When SrH2 in I4/mmm, #139 (temperature: 300, doping: 20) is calculated with scattering in proportion to the density of states in r2SCAN with spin-orbit coupling, the thermoelectric power for 10²⁰ electrons/cm³ at 300 K assuming a relaxation time inversely proportional to the density of states is -117 μV/K and the Seebeck coefficient α at 300 K for 10²⁰ cm⁻³ hole doping with relaxation time τ ∝ 1/DOS is 28 μV/K.